First-principles data

DFT-r2SCAN predicts that LaSb2O4Cl in P4/mmm has a cell volume of 133.2 Å³ and a number of atoms in the cell of 8.
DFT-r2SCAN predicts that Li2Hg in P6/mmm has a cell volume (3 atoms) of 51.27 Å³ and a volume per atom of 17.09 Å³.
DFT-r2SCAN predicts that the manganese nickel germanide Mn2NiGe2 in Pmc21 has a cell volume of 143.5 Å³ and a number of formula units Z of 2.
PET-OMat-S (machine-learned potential) gives InSn intermetallic in P4/mmm a cell volume of 56.02 Å³ and a number of atoms in the cell of 2.
r2SCAN+SOC gives Zr3Pt2RhZn3 in P-62m a cell volume (Z = 1) of 153.9 Å³.
DFT-PBEsol gives CrIr7 intermetallic in Fm-3m a cell volume (32 atoms) of 442.3 Å³.
r2SCAN+rVV10 gives Cs2HfO3 in Cmcm a cell volume of 505.7 Å³ and a number of formula units Z of 4.
DFT-PBEsol gives the sodium strontium lanthanum selenide NaSr2LaSe4 in P2/m a cell volume (8 atoms) of 228.5 Å³.
rev-vdW-DF2 predicts that YHBrI in R3m has a cell volume (hexagonal axes, Z = 3) of 289.4 Å³ and a volume per atom of 24.12 Å³.
PBE+D3(BJ) predicts that HfZrBr3Cl5 in P1 has a cell volume of 294.6 Å³ and a number of atoms in the cell of 10.
DFT-r2SCAN predicts that GaAlAsSb in P3m1 has a cell volume of 103.2 Å³, a number of formula units Z of 1 and a volume per atom of 25.81 Å³.
DFT-r2SCAN predicts that AgCuIn2Se2Te2 in C2 has a cell volume of 465.9 Å³ and a number of atoms in the cell of 16.